DFT results

[DFT-r2SCAN] CsSb₃Te₂ (space group Cm): unit cell volume = 454.1 Å³, number of atoms in the cell = 12
[DFT-r2SCAN] magnesium palladium carbide MgPdC (space group Pmmn): unit cell volume = 173.5 Å³, number of atoms in the cell = 12
[r²SCAN+SOC] HfCl4 (space group I41/amd): unit cell volume = 451.8 Å³, number of atoms in the cell = 20, volume per atom = 22.59 Å³
[DFT-r2SCAN] CdSe₂Te₂Zn₃ (space group Fmm2): unit cell volume = 865.7 Å³, number of formula units Z = 4
[DFT-r2SCAN] sodium scandium oxide NaScO₂ (space group P6₃/mmc): unit cell volume = 94.28 Å³, number of formula units Z = 2
[PET-OMat-S (machine-learned potential)] Cu2Co3Ni3 (space group R-3m): unit cell volume (hexagonal axes) = 267.2 Å³, number of formula units Z = 3
[EAM (force field)] Cu-Al compound CuAl (space group R3̄m): unit cell volume (hexagonal axes, 12 atoms) = 172.8 Å³, volume per atom = 14.40 Å³
[DFT-PBE] CsDyZnTe3 (space group Cmcm): unit cell volume = 902.4 Å³, number of atoms in the cell = 24
[DFT-r2SCAN] Sr-Ni-Ir-Ga compound Sr₂NiIrGa₄ (space group Amm2): unit cell volume = 332.3 Å³, number of atoms in the cell = 16
[revPBE] 3C-CSi (space group F4̄3m): unit cell volume (Z = 4) = 84.65 Å³, volume per atom = 10.58 Å³
[MACE-MPA-0 (machine-learned potential)] iron gallium germanide Fe₄Ga₃Ge (space group P4/mmm) (remark: doubtful: it relaxed to a cell whose proportions differ from the given one's by over 8%): unit cell volume = 99.18 Å³, number of formula units Z = 1
[DFT-PBEsol] Ca2AlAsO6 (space group Fm-3m): unit cell volume (Z = 4) = 403.6 Å³, volume per atom = 10.09 Å³